| Compound | Space group | Functional | ⟨V_Bader⟩(La) [Å3] | ⟨V_Bader⟩(Cu) [Å3] | ⟨V_Bader⟩(In) [Å3] |
|---|---|---|---|---|---|
| Cu3 In1 La3 | Cmcm | r²SCAN | 25.4 | 21.3 | 29.1 |